Simulation summary

* Sc2Zn2Ga3 in #63: DFT (r2SCAN) conventional cell volume 489.2 Å³, number of formula units Z 4, volume per atom 17.47 Å³
* MgAg2Cu in #139: DFT (PBEsol) volume of the conventional unit cell 125.0 Å³, number of formula units Z 2
* CdZn4Se2Te3 in #160: Stillinger-Weber (force field) unit cell volume (hexagonal axes) 812.1 Å³, number of formula units Z 3, volume per atom 27.07 Å³
* Rh in #166: vdW-DF3-opt1 unit cell volume (hexagonal axes, 9 atoms) 123.7 Å³
* Rb4CdAsP in R3m: r2SCAN+D3(BJ) volume of the conventional unit cell (hexagonal axes, Z = 3) 856.4 Å³
* Sr3Cr2O8 in #5: PET-OMat-S (machine-learned potential) unit-cell volume (26 atoms) 374.5 Å³, volume per atom 14.40 Å³
* Ca4O3 in P4/mmm: DFT (r2SCAN) cell volume (77 atoms) 1321 Å³
* ZrTiV3Ir in #160: AM05 unit cell volume (hexagonal axes, 18 atoms) 275.7 Å³, volume per atom 15.32 Å³
* CuPt-ordered In0.5Ga0.5Sb in #160: PET-OMat-S (machine-learned potential) cell volume (hexagonal axes) 399.8 Å³, number of atoms in the cell 12, volume per atom 33.32 Å³
* cubic perovskite CsHgCl3: DFT (PBE) cell volume V 157.6 Å³, number of formula units Z 1
* IrRe3 in #221: r2SCAN-L conventional cell volume 58.84 Å³, number of formula units Z 1
* ZnReN2 in #194: DFT (r2SCAN) unit cell volume 84.39 Å³, number of atoms in the cell 8
* MgC2 in #136: hybrid DFT (HSE06) unit cell volume 76.18 Å³, number of atoms in the cell 6
* Ta6GaSb in Pm-3: DFT (r2SCAN) volume of the conventional unit cell (Z = 1) 142.5 Å³, volume per atom 17.81 Å³
* Zr3Si3N8 in R-3m: r2SCAN+rVV10 cell volume (hexagonal axes) 455.9 Å³, number of atoms in the cell 42, volume per atom 10.86 Å³
* NaCl-type ThSb: r2SCAN+rVV10 unit cell volume 256.1 Å³, number of atoms in the cell 8
* ordered Si0.5Ge0.5 in #160: DFT (PBE) unit cell volume (hexagonal axes) 922.7 Å³, number of atoms in the cell 42
* Ba2Pd4CuSb3 in #115: DFT (r2SCAN) unit cell volume 233.4 Å³, number of atoms in the cell 10
* PtCu2 in #12: EAM (force field) conventional cell volume 146.3 Å³, number of atoms in the cell 12
* Lu2C3N6 in #12: PET-MAD-S 1.6 (machine-learned potential) cell volume V (Z = 2) 267.1 Å³
* Ba2AlVSe6 in #123: PET-OMat-S (machine-learned potential) unit cell volume (10 atoms) 256.0 Å³
* Cr2Rh5Pt in #139: DFT (PBEsol) unit cell volume 212.3 Å³, number of formula units Z 2
* Li2ZnGeTeS3 in #1: r2SCAN+rVV10 volume of the unit cell 174.5 Å³, number of atoms in the cell 8
* ordered Cd0.75Zn0.25 in #225: PET-OMAD-S (machine-learned potential) unit cell volume 314.3 Å³, number of atoms in the cell 16